First-principles data

ZnHfS₂O (space group Cc) was studied in LDA (remark: doubtful: the cell and its end members may not have kept one structure), where its formation energy referenced to the R3c phases of ZnHfO₃ and ZnHfS₃ equals -2.797 meV atom⁻¹.